Calculated properties

At the r²SCAN+rVV10 level, La<sub>3</sub>GeSb (space group #63) shows a DOS at E<sub>F</sub> of 0.70 per eV per atom. At the r2SCAN level, LuSi (space group #63) shows a DOS at E<sub>F</sub> of 0.42 per eV per atom. At the r2SCAN level, Pr3Pt4 (space group R-3) shows a DOS at E<sub>F</sub> of 0.44 per eV per atom. At the r2SCAN level, Ba<sub>4</sub>LaTa<sub>3</sub>O<sub>12</sub> (space group #229) shows a DOS at E<sub>F</sub> of 0.28 per eV per atom. At the r2SCAN level, SrAg<sub>8</sub>Ga<sub>4</sub> (space group #139) shows a DOS at E<sub>F</sub> of 0.26 per eV per atom. At the r2SCAN level, ZrNi<sub>3</sub>Zn<sub>9</sub> (space group #12) shows a DOS at E<sub>F</sub> of 0.37 per eV per atom. At the r2SCAN level, TiTaPt<sub>2</sub> (space group #123) shows a DOS at E<sub>F</sub> of 0.55 per eV per atom. According to r2SCAN, Sc2CoNi (space group P4/mmm) has a DOS at E<sub>F</sub> of 0.40 per eV per atom.